AuIn5Sc (space group P4/mmm), uniaxial strain ε = -1% along [001] | r2SCAN+D3(BJ)-ATM | calculated energy gap 0.0 eV
Ce2Cs2HfSe6 (space group C2/m) | HSE06 | calculated energy gap 2.6 eV